Formula & Symmetry & Case & Functional & Remark & Result \\
\hline
A15 V3Au & Pm-3n & (110) surface, ending in half a plane of Au over V & r²SCAN & - & shift of the outer Au atoms toward the vacuum, relative to the slab midplane -0.03 Å \\
monoclinic B1 F2 K1 O1 & No. 14 & oxygen-on-fluorine antisite, Wyck. 4e, frac. coords [0.42, 0.17, 0.68] & r²SCAN with HSE06 band edges & further charges may be stable & unpaired electron number in the q = +1 state 2; unpaired electron number in the q = 0 state 1; unpaired electron number in the q = -1 state 0.00 \\
V4Si & P213 & - & r²SCAN & - & formation enthalpy -0.25 eV/atom \\
orthorhombic Ag1 Au1 La3 & No. 63 & - & r²SCAN & metallic, and in good metals electrons carry most of the heat & B/G ratio 2.24; compressional wave velocity 2.98 km/s; transverse speed of sound 1.58 km/s; mean sound speed 1.76 km/s; Debye temperature T$_D$ 170 K; minimum phonon thermal conductivity 0.36 W/m·K \\
vaterite LuBO3 & C2/c & - & r²SCAN with the gap of HSE06, with independent particles & - & largest principal refractive index in the long-wavelength limit 1.82; single-oscillator energy E$_0$ 13.2 eV \\
trigonal Cu1 S2 Sc1 & No. 156 & - & r²SCAN & - & average discharge voltage to a 0.05 V cutoff vs. Li metal 0.91 V; lithium storage capacity with a lower cutoff voltage of 0.05 V 621 mAh/g; volumetric change when discharged against lithium to a 0.05 V cut-off 73 % \\
Ta2W2Al & I4/mmm & - & PET-OMat-S (machine-learned potential) & - & formation enthalpy -0.06 eV/atom \\
Na2Ni2MnO6 & C2/m & - & r²SCAN+SOC & - & orbital magnetic moment of nickel with spins along [1 0 −0.54] 0.014 μB; orbital magnetic moment of manganese with spins along [1 0 −0.54] -0.014 μB; orbital magnetic moment of nickel with spins along [0.87 0 1] 0.054 μB; orbital magnetic moment of manganese with spins along [0.87 0 1] -0.014 μB \\
MgHg2Cl6 & C2/m & - & r²SCAN+D3(BJ) & - & average distance from Hg to its 6 nearest neighbors 2.679 Å \\
monoclinic zinc azide & No. 5 & - & HSE06 & - & volume 15.1 Å^3/atom \\
rhombohedral C3 Hf2 N1 V2 & No. 166 & - & HISS & - & DOS within ~0.2 eV of E$_F$ 0.144 states/eV per atom \\
cubic As3 P1 Sn4 & No. 221 & - & PET-OMat-S (machine-learned potential) & - & formation enthalpy -0.03 eV/atom \\
triclinic Ag1 Cu1 Ga2 S2 Se2 & No. 1 & in the CuAgIn$_2$S$_2$Se$_2$ lattice & r²SCAN & - & theoretical bandgap energy 0.42 eV \\
Sc3InN4 & Pmmm & +2.4% biaxial strain in the (010) plane & HSE06 & - & theoretical bandgap energy 1.75 eV \\
monoclinic Cl1 Cr1 I2 & No. 12 & - & r²SCAN+U+rVV10 & - & mean net atomic charge of Cr from Bader analysis 1.38 e; mean net atomic charge of I from Bader analysis -0.38 e; mean net atomic charge of Cl from Bader analysis -0.62 e \\
cubic Li2 Na1 Sb1 & No. 225 & - & r²SCAN & - & formation enthalpy -0.70 eV/atom \\